When TaHf2S4Te2 (Cm) is calculated with HSE06+D3(BJ), the volume of the conventional unit cell is 403.8 Å³ and the number of formula units Z is 2.
When Mn₂NAs (No. 187) is calculated with SevenNet-l3i5 (machine-learned potential), the unit cell volume (Z = 1) is 44.53 Å³.
We ran PET-MAD-S 1.6+D3(BJ) (machine-learned potential) on C₇H₉N (No. 15) and found that its unit cell volume is 601.1 Å³ and its number of atoms in the cell is 68.
When Cs₂Ge₂O₃ (No. 166) is calculated with MACE-MPA-0 (machine-learned potential), the volume of the unit cell (hexagonal axes) is 550.7 Å³ and the number of formula units Z is 3.